Simulation summary

r²SCAN+U run on Bi2FeAlO6 (space group R3) finished: total spin moment per formula unit = 0.00 μB
DFT (r2SCAN) run on La2Rh3Au4 (space group Fmmm) finished: total spin moment per formula unit = 1.34 μB